Computed values

According to r2SCAN, monoclinic F₈S (C2/c, no. 15) has a density of 2.41 g/cm³, an energy relative to competing phases of 4 meV atom⁻¹ and a cohesive energy of 2.61 eV/atom.
At the r2SCAN+rVV10 level, monoclinic HfPt₂SnTe₈ (C2/m, no. 12) shows a density of 8.325 g/cm³, a ⟨d_NN⟩ of 2.795 Å, an a-axis length of 24.63 Å, a lattice constant b of 4.027 Å, a unit-cell edge length c of 7.159 Å and a lattice angle β of the conventional cell of 106.3 °.
At the r2SCAN level, hexagonal CCr₂Ga (P6₃/mmc, no. 194) shows a density of 6.49 g/cm³, an energy relative to competing phases of 11 meV atom⁻¹, a cohesive energy of 4.45 eV/atom and a density of states at the Fermi energy of 0.38 per eV per atom.
According to r2SCAN+rVV10, orthorhombic CdInSbTe (Pmm2, no. 25) has a density of 5.68 g/cm³, an energy relative to competing phases of 56 meV atom⁻¹ and a cohesive energy of 2.62 eV/atom.
At the r2SCAN level, tetragonal BaLi₂O₄Pb (I4̄2m, no. 121) shows a density of 6.03 g/cm³, an energy relative to competing phases of 48 meV atom⁻¹ and a cohesive energy of 4.30 eV/atom.
At the r2SCAN+rVV10 level, HgTe (F-43m) shows a density of 7.83 g/cm³, an energy relative to competing phases of -160 meV atom⁻¹, a cohesive energy of 1.76 eV/atom and a density of states at the Fermi energy of 0.00 per eV per atom. Measurements on it find a density of 8.0855 g/cm³ (coloradoite, X-ray) and a cohesive energy of 1.6 eV per atom (298 K).
At the PBEsol level, orthorhombic MoPt₃Si₄ (Pnma, no. 62) shows a density of 11.28 g/cm³, an energy relative to competing phases of -2 meV atom⁻¹ and a density of states at the Fermi energy of 0.21 per eV per atom.
According to r2SCAN+rVV10, orthorhombic GaSb₃SnZn (P222₁, no. 17) has a density of 5.68 g/cm³, an energy relative to competing phases of 2 meV atom⁻¹ and a cohesive energy of 2.88 eV/atom.
According to r2SCAN, tetragonal AlCu₂InSe₄ (I4̄, no. 82) has a density of 5.27 g/cm³, an energy relative to competing phases of 4 meV atom⁻¹ and a cohesive energy of 3.64 eV/atom.
According to r2SCAN, hexagonal CGa₂Mo₂ (P6₃/mmc, no. 194) has a density of 7.89 g/cm³, an energy relative to competing phases of 22 meV atom⁻¹, a cohesive energy of 5.06 eV/atom and a density of states at the Fermi energy of 0.35 per eV per atom.
According to r2SCAN+rVV10, monoclinic C₂HfO₆ (P2₁/c, no. 14) has a density of 4.61 g/cm³, an energy relative to competing phases of 15 meV atom⁻¹ and a cohesive energy of 6.55 eV/atom.
According to r2SCAN, tetragonal NbRh (P4/mmm, no. 123) has a density of 10.40 g/cm³, an energy relative to competing phases of 0 meV atom⁻¹, a cohesive energy of 6.36 eV/atom and a density of states at the Fermi energy of 0.79 per eV per atom.
At the r2SCAN level, Nb2Cu2GeSi (P4mm) shows a density of 7.99 g/cm³, an energy relative to competing phases of 0 meV atom⁻¹, a cohesive energy of 5.30 eV/atom and a density of states at the Fermi energy of 0.17 per eV per atom.
At the r2SCAN+rVV10 level, a-Ga₂₆In₁₄O₆₀ (remark: a learned potential made the glass) shows a density of 5.892 g/cm³, a tensile modulus of 115.617 GPa, an average cation coordination number of 4.962, an average bond length d_avg of 1.994 Å and a formation energy per atom (E_form) of -1.927 eV/atom.
At the r2SCAN+rVV10 level, triclinic Al₂GeSiTe₆ (P1, no. 1) shows a density of 4.51 g/cm³, an energy relative to competing phases of 59 meV atom⁻¹ and a cohesive energy of 3.39 eV/atom.
At the r2SCAN+rVV10 level, a-Ca–O–Al–Si (10.3 at.% Ca, 62.1 at.% O, 6.9 at.% Al and 20.7 at.% Si) (remark: a learned potential made the glass) shows a density of 2.70 g/cm³.